First-principles data

Compound	Space group	Case	Theory	Result
AuFeSrP	P4/nmm, no. 129	-	DFT (r2SCAN)	mean Bader charge (Sr) 1.41 e; mean Bader charge (Fe) 0.48 e; mean Bader charge (Au) -0.56 e; mean Bader charge (P) -1.33 e
SnTe5	P2/m, no. 10	tin-119 Mössbauer spectra	r²SCAN+rVV10	isomer shift against CaSnO3 or SnO2 (Sn) 2.65 mm/s; quadrupole splitting (Sn) 0.32 mm/s; field gradient Vzz (Sn) -3.66 ×10²¹ V/m²; field gradient's asymmetry (Sn) 0.49
SnCuCa	Pnma, no. 62	tin-119 Mössbauer spectra	DFT (r2SCAN)	isomer shift against CaSnO3 or SnO2 (Sn) 1.84 mm/s; quadrupole splitting (Sn) -1.04 mm/s; field gradient Vzz (Sn) 12.5 ×10²¹ V/m²; field gradient's asymmetry (Sn) 0.11
BiCeCl6	C2/m, no. 12	-	hybrid DFT (HSE06)	computed band gap 4.3 eV